In₂CuAgS₄ (space group #121)
functional: HSE06 with spin–orbit coupling
undoped conductivity over relaxation time (600 K): 0.00012 ×10¹⁸ per Ω m s
undoped conductivity over relaxation time (900 K): 0.0082 ×10¹⁸ per Ω m s

SrCa2SbN (space group P4/mmm)
functional: HSE06 with spin–orbit coupling
undoped conductivity over relaxation time (a, 600 K): 0.00085 ×10¹⁸ per Ω m s
undoped conductivity over relaxation time (a, 900 K): 0.025 ×10¹⁸ per Ω m s
undoped conductivity over relaxation time (c, 600 K): 0.0011 ×10¹⁸ per Ω m s
undoped conductivity over relaxation time (c, 900 K): 0.033 ×10¹⁸ per Ω m s

half-Heusler BiCuMg (space group #216)
functional: r²SCAN with spin–orbit coupling
remark: The undoped crystal's own electrons and holes change the coefficient by 10 μV/K or more up to 10²¹ per cm³ at 300 K, up to 10²¹ at 600 K and up to 10²¹ at 900 K, and the second set's often at heavier doping and lower temperature too. Those values, of which some even have their sign reversed, hang on the overlap, and on giving electrons and holes the same relaxation time. r2SCAN can close a real gap. HSE06 gives these bands no gap
undoped conductivity over relaxation time (300 K): 180 ×10¹⁸ per Ω m s
undoped conductivity over relaxation time (600 K): 180 ×10¹⁸ per Ω m s
undoped conductivity over relaxation time (900 K): 190 ×10¹⁸ per Ω m s

Y₄N₂SeS₂ (space group #12)
functional: r²SCAN with spin–orbit coupling
undoped conductivity over relaxation time (best conducting, 900 K): 0.00026 ×10¹⁸ per Ω m s
undoped conductivity over relaxation time (second, 900 K): 0.00024 ×10¹⁸ per Ω m s
undoped conductivity over relaxation time (third, 900 K): 7.6e-05 ×10¹⁸ per Ω m s

HfS₂ (hafnium disulfide) (space group #11)
functional: r²SCAN with spin–orbit coupling
undoped conductivity over relaxation time (900 K): 0.00095 ×10¹⁸ per Ω m s

Al2AsP (space group P-4m2)
functional: r²SCAN with spin–orbit coupling
undoped conductivity over relaxation time (900 K): 0.00045 ×10¹⁸ per Ω m s

Cu₂SrBaSe₂F₂ (space group #99)
functional: r²SCAN with spin–orbit coupling
undoped conductivity over relaxation time (900 K): 0.00014 ×10¹⁸ per Ω m s

Ba3AlSb3 (space group Cmce)
functional: r²SCAN with spin–orbit coupling
remark: The undoped crystal's own electrons and holes change the coefficient by 10 μV/K or more up to 10¹⁸ per cm³ at 600 K and up to 10¹⁹ at 900 K, and the second set's often at heavier doping and lower temperature too. Those values hang on the gap, and on giving electrons and holes the same relaxation time. r2SCAN usually makes a gap too narrow. HSE06 gives these bands a gap of 0.80 eV
undoped conductivity over relaxation time (300 K): 8e-06 ×10¹⁸ per Ω m s
undoped conductivity over relaxation time (600 K): 0.010 ×10¹⁸ per Ω m s
undoped conductivity over relaxation time (900 K): 0.14 ×10¹⁸ per Ω m s

CsAuCl₄ (cesium tetrachloroaurate) (space group #15)
functional: r²SCAN with spin–orbit coupling
undoped conductivity over relaxation time (900 K): 5.5e-05 ×10¹⁸ per Ω m s

Ge₂Sb₂S₅ (space group #164)
functional: r²SCAN with spin–orbit coupling
remark: The undoped crystal's own electrons and holes change the coefficient by 10 μV/K or more up to 10²⁰ per cm³ at 300 K, up to 10²⁰ at 600 K and up to 10²¹ at 900 K, and the second set's often at heavier doping and lower temperature too. Those values, of which some even have their sign reversed, hang on the overlap, and on giving electrons and holes the same relaxation time. r2SCAN can close a real gap. HSE06 gives these bands a gap of 0.07 eV
undoped conductivity over relaxation time (a, 300 K): 10 ×10¹⁸ per Ω m s
undoped conductivity over relaxation time (a, 600 K): 16 ×10¹⁸ per Ω m s
undoped conductivity over relaxation time (a, 900 K): 21 ×10¹⁸ per Ω m s
undoped conductivity over relaxation time (c, 300 K): 6.4 ×10¹⁸ per Ω m s
undoped conductivity over relaxation time (c, 600 K): 7.2 ×10¹⁸ per Ω m s
undoped conductivity over relaxation time (c, 900 K): 7.7 ×10¹⁸ per Ω m s

ZnCdHg₂S₄ (space group #121)
functional: r²SCAN with spin–orbit coupling
remark: The undoped crystal's own electrons and holes change the coefficient by 10 μV/K or more up to 10¹⁸ per cm³ at 900 K, and the second set's often at heavier doping and lower temperature too. Those values hang on the gap, and on giving electrons and holes the same relaxation time. r2SCAN usually makes a gap too narrow. HSE06 gives these bands a gap of 1.38 eV
undoped conductivity over relaxation time (a, 600 K): 0.0034 ×10¹⁸ per Ω m s
undoped conductivity over relaxation time (a, 900 K): 0.072 ×10¹⁸ per Ω m s
undoped conductivity over relaxation time (c, 600 K): 0.0032 ×10¹⁸ per Ω m s
undoped conductivity over relaxation time (c, 900 K): 0.067 ×10¹⁸ per Ω m s

CdHg₂Te₂S (space group #36)
functional: HSE06 with spin–orbit coupling
undoped conductivity over relaxation time (300 K): 0.00012 ×10¹⁸ per Ω m s
undoped conductivity over relaxation time (600 K): 0.033 ×10¹⁸ per Ω m s
undoped conductivity over relaxation time (900 K): 0.27 ×10¹⁸ per Ω m s

RuTbAsO (space group #129)
functional: r²SCAN with spin–orbit coupling
remark: The undoped crystal's own electrons and holes change the coefficient by 10 μV/K or more up to 10²¹ per cm³ at 300 K, up to 10²¹ at 600 K and up to 10²¹ at 900 K, and the second set's often at heavier doping and lower temperature too. Those values hang on the overlap, and on giving electrons and holes the same relaxation time. r2SCAN can close a real gap. In the DFT code and without spin-orbit coupling, HSE06 gives these bands no gap
undoped conductivity over relaxation time (300 K): 150 ×10¹⁸ per Ω m s
undoped conductivity over relaxation time (600 K): 150 ×10¹⁸ per Ω m s
undoped conductivity over relaxation time (900 K): 150 ×10¹⁸ per Ω m s

In3GaO6 (space group Cmc21)
functional: r²SCAN with spin–orbit coupling
remark: The undoped crystal's own electrons and holes change the coefficient by 10 μV/K or more up to 10¹⁸ per cm³ at 900 K, and the second set's often at heavier doping and lower temperature too. Those values hang on the gap, and on giving electrons and holes the same relaxation time. r2SCAN usually makes a gap too narrow. HSE06 gives these bands a gap of 2.24 eV
undoped conductivity over relaxation time (a, 900 K): 0.0030 ×10¹⁸ per Ω m s
undoped conductivity over relaxation time (b, 900 K): 0.0028 ×10¹⁸ per Ω m s
undoped conductivity over relaxation time (c, 900 K): 0.0037 ×10¹⁸ per Ω m s

SrCa2As2 (space group P-3m1)
functional: r²SCAN with spin–orbit coupling
undoped conductivity over relaxation time (a, 900 K): 8.2e-05 ×10¹⁸ per Ω m s
undoped conductivity over relaxation time (c, 900 K): 0.00011 ×10¹⁸ per Ω m s

SnHgCu₂Te₂S₂ (space group #42)
functional: r²SCAN with spin–orbit coupling
remark: The undoped crystal's own electrons and holes change the coefficient by 10 μV/K or more up to 10²⁰ per cm³ at 300 K, up to 10²⁰ at 600 K and up to 10²¹ at 900 K, and the second set's often at heavier doping and lower temperature too. Those values, of which some even have their sign reversed, hang on the overlap, and on giving electrons and holes the same relaxation time. r2SCAN can close a real gap. HSE06 gives these bands a gap of 0.23 eV
undoped conductivity over relaxation time (300 K): 6.0 ×10¹⁸ per Ω m s
undoped conductivity over relaxation time (600 K): 8.1 ×10¹⁸ per Ω m s
undoped conductivity over relaxation time (900 K): 11 ×10¹⁸ per Ω m s

Sn₂ZnMgAs₄ (space group #82)
functional: HSE06 with spin–orbit coupling
undoped conductivity over relaxation time (600 K): 0.00038 ×10¹⁸ per Ω m s
undoped conductivity over relaxation time (900 K): 0.014 ×10¹⁸ per Ω m s

AlIn₂As₃ (space group #119)
functional: r²SCAN with spin–orbit coupling
remark: The undoped crystal's own electrons and holes change the coefficient by 10 μV/K or more up to 10¹⁸ per cm³ at 900 K, and the second set's often at heavier doping and lower temperature too. Those values hang on the gap, and on giving electrons and holes the same relaxation time. r2SCAN usually makes a gap too narrow. HSE06 gives these bands a gap of 1.03 eV
undoped conductivity over relaxation time (a, 600 K): 0.0018 ×10¹⁸ per Ω m s
undoped conductivity over relaxation time (a, 900 K): 0.042 ×10¹⁸ per Ω m s
undoped conductivity over relaxation time (c, 600 K): 0.0013 ×10¹⁸ per Ω m s
undoped conductivity over relaxation time (c, 900 K): 0.031 ×10¹⁸ per Ω m s

Sr3In5 (space group Cmcm)
functional: HSE06 with spin–orbit coupling
undoped conductivity over relaxation time (c, 300 K): 94 ×10¹⁸ per Ω m s
undoped conductivity over relaxation time (c, 600 K): 92 ×10¹⁸ per Ω m s
undoped conductivity over relaxation time (c, 900 K): 91 ×10¹⁸ per Ω m s

Ag2HgGeS4 (space group I-42m)
functional: HSE06 with spin–orbit coupling
undoped conductivity over relaxation time (900 K): 0.0042 ×10¹⁸ per Ω m s

MgBiO₃ (space group #14)
functional: r²SCAN with spin–orbit coupling
undoped conductivity over relaxation time (900 K): 0.00077 ×10¹⁸ per Ω m s

Rh₂LiSi₂ (space group #127)
functional: r²SCAN with spin–orbit coupling
remark: The undoped crystal's own electrons and holes change the coefficient by 10 μV/K or more up to 10²¹ per cm³ at 300 K, up to 10²¹ at 600 K and up to 10²¹ at 900 K, and the second set's often at heavier doping and lower temperature too. Those values hang on the overlap, and on giving electrons and holes the same relaxation time. HSE06 gives these bands no gap
undoped conductivity over relaxation time (a, 300 K): 340 ×10¹⁸ per Ω m s
undoped conductivity over relaxation time (a, 600 K): 350 ×10¹⁸ per Ω m s
undoped conductivity over relaxation time (a, 900 K): 350 ×10¹⁸ per Ω m s
undoped conductivity over relaxation time (c, 300 K): 410 ×10¹⁸ per Ω m s
undoped conductivity over relaxation time (c, 600 K): 410 ×10¹⁸ per Ω m s
undoped conductivity over relaxation time (c, 900 K): 410 ×10¹⁸ per Ω m s

HgAg₂GeTeSe₃ (space group #8)
functional: r²SCAN with spin–orbit coupling
remark: The undoped crystal's own electrons and holes change the coefficient by 10 μV/K or more up to 10¹⁹ per cm³ at 300 K, up to 10²⁰ at 600 K and up to 10²⁰ at 900 K, and the second set's often at heavier doping and lower temperature too. Those values, of which some even have their sign reversed, hang on the gap, and on giving electrons and holes the same relaxation time. r2SCAN usually makes a gap too narrow. HSE06 gives these bands a gap of 0.35 eV
undoped conductivity over relaxation time (third, 300 K): 0.33 ×10¹⁸ per Ω m s
undoped conductivity over relaxation time (third, 600 K): 1.2 ×10¹⁸ per Ω m s
undoped conductivity over relaxation time (third, 900 K): 2.4 ×10¹⁸ per Ω m s

InBi₃S₆ (space group #160)
functional: r²SCAN with spin–orbit coupling
remark: The undoped crystal's own electrons and holes change the coefficient by 10 μV/K or more up to 10¹⁸ per cm³ at 600 K and up to 10¹⁹ at 900 K, and the second set's often at heavier doping and lower temperature too. Those values, of which some even have their sign reversed, hang on the gap, and on giving electrons and holes the same relaxation time. r2SCAN usually makes a gap too narrow. HSE06 gives these bands a gap of 0.81 eV
undoped conductivity over relaxation time (a, 300 K): 1.9e-05 ×10¹⁸ per Ω m s
undoped conductivity over relaxation time (a, 600 K): 0.017 ×10¹⁸ per Ω m s
undoped conductivity over relaxation time (a, 900 K): 0.21 ×10¹⁸ per Ω m s

WZnN₂ (space group #194)
functional: HSE06 with spin–orbit coupling
undoped conductivity over relaxation time (600 K): 0.00077 ×10¹⁸ per Ω m s
undoped conductivity over relaxation time (900 K): 0.029 ×10¹⁸ per Ω m s

SnCdSbP (space group #9)
functional: HSE06 with spin–orbit coupling
undoped conductivity over relaxation time (best conducting, 300 K): 1.7e-05 ×10¹⁸ per Ω m s
undoped conductivity over relaxation time (best conducting, 600 K): 0.012 ×10¹⁸ per Ω m s
undoped conductivity over relaxation time (best conducting, 900 K): 0.14 ×10¹⁸ per Ω m s
undoped conductivity over relaxation time (second, 300 K): 1.1e-05 ×10¹⁸ per Ω m s
undoped conductivity over relaxation time (second, 600 K): 0.0083 ×10¹⁸ per Ω m s
undoped conductivity over relaxation time (second, 900 K): 0.10 ×10¹⁸ per Ω m s

Cu3VTe3S (space group R3m)
functional: r²SCAN with spin–orbit coupling
remark: The undoped crystal's own electrons and holes change the coefficient by 10 μV/K or more up to 10¹⁸ per cm³ at 600 K and up to 10¹⁹ at 900 K, and the second set's often at heavier doping and lower temperature too. Those values hang on the gap, and on giving electrons and holes the same relaxation time. r2SCAN usually makes a gap too narrow. HSE06 gives these bands a gap of 0.99 eV
undoped conductivity over relaxation time (a, 300 K): 7.8e-05 ×10¹⁸ per Ω m s
undoped conductivity over relaxation time (a, 600 K): 0.049 ×10¹⁸ per Ω m s
undoped conductivity over relaxation time (a, 900 K): 0.50 ×10¹⁸ per Ω m s
undoped conductivity over relaxation time (c, 300 K): 5.2e-05 ×10¹⁸ per Ω m s
undoped conductivity over relaxation time (c, 600 K): 0.032 ×10¹⁸ per Ω m s
undoped conductivity over relaxation time (c, 900 K): 0.36 ×10¹⁸ per Ω m s

Bi3SeS3 (space group P21/m)
functional: HSE06 with spin–orbit coupling
undoped conductivity over relaxation time (third, 300 K): 53 ×10¹⁸ per Ω m s
undoped conductivity over relaxation time (third, 600 K): 49 ×10¹⁸ per Ω m s
undoped conductivity over relaxation time (third, 900 K): 46 ×10¹⁸ per Ω m s

ordered BaTe₀.₇₅Se₀.₂₅ (space group #65)
functional: r²SCAN with spin–orbit coupling
undoped conductivity over relaxation time (900 K): 0.00018 ×10¹⁸ per Ω m s

PtK₂ (space group #225)
functional: r²SCAN with spin–orbit coupling
remark: The undoped crystal's own electrons and holes change the coefficient by 10 μV/K or more up to 10¹⁸ per cm³ at 600 K and up to 10²⁰ at 900 K, and the second set's often at heavier doping and lower temperature too. Those values, of which some even have their sign reversed, hang on the gap, and on giving electrons and holes the same relaxation time. HSE06 gives these bands a gap of 1.79 eV; The holes are so heavy that they may hop rather than move in bands, which the calculation assumes
undoped conductivity over relaxation time (900 K): 0.057 ×10¹⁸ per Ω m s

AgSnAsTe3 (space group P21/m)
functional: r²SCAN with spin–orbit coupling
remark: The undoped crystal's own electrons and holes change the coefficient by 10 μV/K or more up to 10¹⁹ per cm³ at 600 K and up to 10²⁰ at 900 K, and the second set's often at heavier doping and lower temperature too. Those values, of which some even have their sign reversed, hang on the gap, and on giving electrons and holes the same relaxation time. r2SCAN usually makes a gap too narrow. HSE06 gives these bands a gap of 0.54 eV
undoped conductivity over relaxation time (third, 300 K): 0.0022 ×10¹⁸ per Ω m s
undoped conductivity over relaxation time (third, 600 K): 0.21 ×10¹⁸ per Ω m s
undoped conductivity over relaxation time (third, 900 K): 1.1 ×10¹⁸ per Ω m s

ZnCaSrAs₂ (space group #36)
functional: r²SCAN with spin–orbit coupling
remark: The undoped crystal's own electrons and holes change the coefficient by 10 μV/K or more up to 10¹⁸ per cm³ at 900 K, and the second set's often at heavier doping and lower temperature too. Those values hang on the gap, and on giving electrons and holes the same relaxation time. r2SCAN usually makes a gap too narrow. HSE06 gives these bands a gap of 1.24 eV
undoped conductivity over relaxation time (a, 600 K): 0.00050 ×10¹⁸ per Ω m s
undoped conductivity over relaxation time (a, 900 K): 0.024 ×10¹⁸ per Ω m s
undoped conductivity over relaxation time (b, 600 K): 0.00011 ×10¹⁸ per Ω m s
undoped conductivity over relaxation time (b, 900 K): 0.0048 ×10¹⁸ per Ω m s
undoped conductivity over relaxation time (c, 600 K): 0.00022 ×10¹⁸ per Ω m s
undoped conductivity over relaxation time (c, 900 K): 0.010 ×10¹⁸ per Ω m s